{"formula": "monoclinic Sc2Rh3Ga2", "sg": "C2/m", "xc": "r2SCAN", "magnitude of CQ(Ga) [MHz]": 34.9, "highest pure quadrupole resonance frequency of gallium [MHz]": 17.4}
{"formula": "TiSi2(001) (Fddd)/cubic AgBr(111) interface", "xc": "r²SCAN+rVV10", "remark": "this method failed a lab check: work of separation", "work of separation per unit area [J m-2]": 1.35}
{"formula": "orthorhombic Ca2SnO4", "sg": "Cmce", "case": "conduction electrons", "xc": "r²SCAN+SOC", "thermopower at 600 K for a doping level of 1e+18 cm⁻³ [μV K⁻¹]": -478, "thermopower at 600 K for a doping level of 1e+19 cm⁻³ [μV K⁻¹]": -283, "thermopower at 600 K for a doping level of 1e+20 cm⁻³ [μV K⁻¹]": -114}
{"formula": "monoclinic MgFe2As2", "sg": "P2/c", "case": "(10-2) face", "xc": "r2SCAN", "electron work function [eV]": 4.35}